With DFT-r2SCAN, we obtain for Cu (Im3̄m) a volume of the unit cell (2 atoms) of 23.01 Å³. Calculations on Nb3Ru6In2Ga (Immm) with DFT-r2SCAN yield a volume of the unit cell of 371.8 Å³, a number of atoms in the cell of 24 and a volume per atom of 15.49 Å³. Calculations on SrLaPd (Cmcm) with r²SCAN+rVV10 yield a volume of the unit cell (12 atoms) of 414.2 Å³. Calculations on In6Ga6P9Sb2As (Pm) with DFT-PBEsol yield a volume of the unit cell of 579.5 Å³, a number of atoms in the cell of 24 and a volume per atom of 24.15 Å³. With r²SCAN+rVV10, we obtain for RbUF₆ (rubidium uranium fluoride) (Cmme) a volume of the unit cell (Z = 4) of 552.3 Å³ and a volume per atom of 17.26 Å³. With GFN1-xTB (tight binding), we obtain for GaP (R-3m) a volume of the unit cell (hexagonal axes, Z = 6) of 282.7 Å³ and a volume per atom of 23.55 Å³. Calculations on CoPd₂Si₆ (cobalt palladium silicide) (P3̄m1) with DFT-PBE yield a volume of the unit cell (Z = 1) of 135.0 Å³. With PET-MAD-S 1.6 (machine-learned potential), we obtain for Ag3Bi2SbSe6 (P-3m1) a volume of the unit cell of 294.8 Å³ and a number of atoms in the cell of 12. With DFT-r2SCAN, we obtain for MgSe (P42/mnm) a volume of the unit cell of 219.2 Å³ and a number of formula units Z of 4. Calculations on HfSn₂O₆ (hafnium tin oxide) (P3̄1m) with DFT-PBEsol yield a volume of the unit cell of 108.5 Å³, a number of formula units Z of 1 and a volume per atom of 12.06 Å³. Calculations on Zn₃Lu₄Ga intermetallic (P4/mmm) with PET-OMAD-S (machine-learned potential) yield a volume of the unit cell of 161.6 Å³ and a number of formula units Z of 1. Calculations on AgNbCl6 (R-3) with r²SCAN+rVV10 yield a volume of the unit cell (hexagonal axes, 24 atoms) of 573.8 Å³.